DFT results

Crystal; Space group; Functional; Result
Rb2UTe3; C2/m; r²SCAN+rVV10; sizes of spin moments (with spin-orbit coupling, U) 1.99 μB
FrTlCuF6; Imma; r2SCAN; sizes of spin moments (with spin-orbit coupling, Cu) 0.76 μB
Ra2CaAmO6; P2_1/c; r2SCAN; sizes of spin moments (with spin-orbit coupling, Am) 2.92 μB
Na3Pu2F8; Cmmm; r²SCAN+U; "sizes of spin moments (with spin-orbit coupling, Pu) 4.66 μB; net spin moment (with spin-orbit coupling) 10.73 μB per formula unit"
Ta4NbCr; P4/mmm; r2SCAN; "sizes of spin moments (with spin-orbit coupling, Cr) 0.94 μB; net spin moment (with spin-orbit coupling) 0.82 μB per formula unit"
CrTa3Se6; P6322; r2SCAN; "sizes of spin moments (with spin-orbit coupling, Cr) 3.19 μB; net spin moment (with spin-orbit coupling) 3.09 μB per formula unit"
Cd3PuO6; P-1; r²SCAN+U; sizes of spin moments (with spin-orbit coupling, Pu) 1.86 μB
Np2AuSb4; P-4m2; r²SCAN+rVV10; sizes of spin moments (with spin-orbit coupling, Np) 3.57 μB
Co3Ni2Pt2; C2/m; r2SCAN; "sizes of spin moments (with spin-orbit coupling, Co) 2.06 μB; sizes of spin moments (with spin-orbit coupling, Ni) 0.80 μB; sizes of spin moments (with spin-orbit coupling, Pt) 0.37 μB; net spin moment (with spin-orbit coupling) 7.97 μB per formula unit"
KPb2CeBr8; P2/m; r²SCAN+U; "sizes of spin moments (with spin-orbit coupling, Ce) 1.00 μB; net spin moment (with spin-orbit coupling) 0.99 μB per formula unit"
Ba2InIrO6; Fm-3m; r2SCAN; "sizes of spin moments (with spin-orbit coupling, Ir) 0.70 μB; net spin moment (with spin-orbit coupling) 1.67 μB per formula unit"
RbIr(PO4)2; R-3; r2SCAN; "sizes of spin moments (with spin-orbit coupling, Ir) 0.64 μB; net spin moment (with spin-orbit coupling) 1.65 μB per formula unit"